Calculated properties

At the r²SCAN+rVV10 level, Ag3PtBr6F2 (C2/m) shows a mean atomic volume of 23.2 Å3/atom.
At the r2SCAN level, Ba₃Si₂B₆O₁₆ (P1̄) shows a max. polar LO freq. of 1448 cm⁻¹.
At the r2SCAN level, the (11-20) surface of In5N2PAs2 (R3m) (5.9 Å film) shows a surface energy σ of 0.58 J m⁻².
According to r2SCAN, Ca2MgAu (P4/mmm) has a formation energy of -0.45 eV/atom.